DFT results

| Formula | Space group | Case | Theory | Cleavage energy [J/m2] |
|---|---|---|---|---|
| rhombohedral MoSSe | R3m | two-dimensional structure, 1 monolayer | r2SCAN+D3(BJ)+SOC | 0.45 |
| rhombohedral SiP | R3̄m | two-dimensional structure, layer count 3 | LDA | 0.21 |
| PH4I | P4/nmm | sheet, 2 layers | MACE-MPA-0+D3(BJ) (machine-learned potential) | 0.54 |
| trigonal SnGeTe₃ | P3̄1m | two-dimensional structure, layer count 2 | BEEF-vdW | 0.21 |